Ni3Ge2 (space group R-3m), (0001) surface, 18.3 Å film by DFT-PBEsol -> density of electronic states g(E) within roughly 0.2 eV on either side of the Fermi level 0.598 states/eV per atom
LaPtGaN (space group P4/nmm), uniaxial strain ∥ [100]: +1.2% by DFT-PBEsol -> density of electronic states g(E) within roughly 0.2 eV on either side of the Fermi level 0.325 states/eV per atom, energy relative to the unstrained structure 0.604 meV per atom, uniaxial stress (tension positive) 1.014 GPa
Cd3PtGa3Ge2 (space group P-62m), at 6 GPa by DFT-PBEsol (remark: doubtful) -> density of electronic states g(E) within roughly 0.2 eV on either side of the Fermi level 0.403 states/eV per atom
InSbO₂ (space group R3̄m) by DFT-r2SCAN -> density of electronic states g(E) within roughly 0.2 eV on either side of the Fermi level 0.142 states/eV per atom
W₄Ir₃RhCo₂ (space group C2) by optB88-vdW+SOC (remark: doubtful) -> density of electronic states g(E) within roughly 0.2 eV on either side of the Fermi level 0.900 states/eV per atom
BaLi₂Pd (space group Cmcm) by DFT-PBEsol -> density of electronic states g(E) within roughly 0.2 eV on either side of the Fermi level 0.483 states/eV per atom
LaRhGe₃ (space group I4mm) by DFT-PBEsol -> density of electronic states g(E) within roughly 0.2 eV on either side of the Fermi level 0.318 states/eV per atom
K₂NbCl₂Br₄ (space group C2/m) by DFT (LDA) -> density of electronic states g(E) within roughly 0.2 eV on either side of the Fermi level 1.052 states/eV per atom
epsilon-TaN (space group P6̄2m) by DFT-r2SCAN -> density of electronic states g(E) within roughly 0.2 eV on either side of the Fermi level 0.087 states/eV per atom
HfVMo₂N₄ (space group P3m1), biaxially strained by -0.5% in the (0001) plane by r2SCAN-L (remark: doubtful: the average over energy may be far from the value at the Fermi level itself, and can even change the other way) -> density of electronic states g(E) within roughly 0.2 eV on either side of the Fermi level 0.460 states/eV per atom
Y₂Sc₂Ge₂N (space group I4/mmm) by MS0 -> density of electronic states g(E) within roughly 0.2 eV on either side of the Fermi level 0.720 states/eV per atom
A15 Nb₃Si, uniaxial strain ∥ [110]: -0.5% by DFT-HSE06 (remark: doubtful: the cells may differ in a second way, such as a distortion that only some of them made, so their differences needn't come from the stated change) -> density of electronic states g(E) within roughly 0.2 eV on either side of the Fermi level 0.848 states/eV per atom, energy relative to the unstrained structure -3.225 meV per atom, uniaxial stress (tension positive) -0.214 GPa
BaHfP₂ (space group R3̄m) by DFT-HSE06 -> density of electronic states g(E) within roughly 0.2 eV on either side of the Fermi level 0.086 states/eV per atom, arithmetic mean of the Voigt and Reuss shear moduli 49.69 GPa, aggregate Young's modulus Y (VRH) 122.7 GPa, elastic stiffness coefficient c11 132.6 GPa, elastic stiffness coefficient c12 36.35 GPa, elastic stiffness coefficient c13 50.80 GPa
Nb₃MoC₂N₂ (space group Pmm2) by HSE12+SOC -> density of electronic states g(E) within roughly 0.2 eV on either side of the Fermi level 0.312 states/eV per atom
MnPtZn₂ (space group P4/mmm), at a pressure of 2.5 GPa by DFT-HSE06 -> density of electronic states g(E) within roughly 0.2 eV on either side of the Fermi level 0.338 states/eV per atom, spin polarization around the Fermi energy -15.91 %, maximum spin magnetic moment on a single atom 4.329 Bohr magnetons
ordered Si₀.₅Ge₀.₁₂₅Sn₀.₃₇₅ (space group Cmm2), (001)-plane biaxial strain: +4.5%, cell clamped out of plane by DFT-PBEsol -> density of electronic states g(E) within roughly 0.2 eV on either side of the Fermi level 0.051 states/eV per atom, energy relative to the unstrained structure 42.56 meV per atom, avg. in-plane stress (+ = tension) 5.409 GPa